formula	space group	functional	remark	result	lab value
Ag5HgCl12	P-1	HSE	-	magnitude of the largest Ag magnetic moment within atomic spheres 0.42 Bohr magnetons; magnitude of the largest Cl magnetic moment within atomic spheres 0.25 Bohr magnetons	-
holmium manganese oxide (HoMnO3)	P63cm, No. 185	HSE	4f moments left out	magnitude of the largest Mn magnetic moment within atomic spheres 3.26 Bohr magnetons	ordered moment 3.5 μB (hexagonal, for Mn, 4.2 K)
strontium nickel oxide (SrNiO3)	Pm-3m, No. 221	HSE	-	magnitude of the largest Ni magnetic moment within atomic spheres 1.04 Bohr magnetons; magnitude of the largest O magnetic moment within atomic spheres 0.35 Bohr magnetons	-
strontium nickel ruthenium oxide (Sr2NiRuO6)	I4/m, No. 87	HSE	-	magnitude of the largest Ni magnetic moment within atomic spheres 1.71 Bohr magnetons; magnitude of the largest Ru magnetic moment within atomic spheres 1.11 Bohr magnetons; magnitude of the largest O magnetic moment within atomic spheres 0.21 Bohr magnetons	-
RbNaFe2Br8	C2/m	HSE	-	magnitude of the largest Fe magnetic moment within atomic spheres 3.93 Bohr magnetons; magnitude of the largest Br magnetic moment within atomic spheres 0.14 Bohr magnetons	-
cobalt vanadium oxide (CoV5O12)	P1, No. 1	HSE	-	magnitude of the largest Co magnetic moment within atomic spheres 2.60 Bohr magnetons; magnitude of the largest V magnetic moment within atomic spheres 1.88 Bohr magnetons	-
C10H18Cl4CuN4	P-1, No. 2	HSE	-	magnitude of the largest Cu magnetic moment within atomic spheres 0.67 Bohr magnetons	-
tantalum sulfide (Ta3S4)	C2/m, No. 12	HSE	-	magnitude of the largest Ta magnetic moment within atomic spheres 0.58 Bohr magnetons	-
Ni2VO3(PO4)	Cm	HSE	-	magnitude of the largest Ni magnetic moment within atomic spheres 1.72 Bohr magnetons	-
strontium calcium copper oxide (SrCaCuO3)	C2/m, No. 12	HSE	-	magnitude of the largest Cu magnetic moment within atomic spheres 0.64 Bohr magnetons	-
lithium iron aluminum oxide (Li4Fe3AlO8)	R-3m, No. 166	HSE	-	magnitude of the largest Fe magnetic moment within atomic spheres 4.03 Bohr magnetons; magnitude of the largest O magnetic moment within atomic spheres 0.33 Bohr magnetons	-
lithium nickel palladium oxide (Li3Ni2PdO6)	C2/m, No. 12	HSE	-	magnitude of the largest Ni magnetic moment within atomic spheres 1.44 Bohr magnetons	-